Calculated properties

Calculations on the barium iron ruthenium oxide Ba3Fe2RuO9 (space group No. 186) with r2SCAN+U yield a Ba 5d projected DOS at the Fermi level (states/eV per Ba atom) of 0.048, a Fe 3d projected DOS at the Fermi level (states/eV per Fe atom) of 0.15, a Ru 4d projected DOS at the Fermi level (states/eV per Ru atom) of 1.86 and an O 2p projected DOS at the Fermi level (states/eV per O atom) of 0.36.

With r2SCAN, we obtain for Li8TaO6 (space group P-1) a computed electronic band gap of 0.7 eV.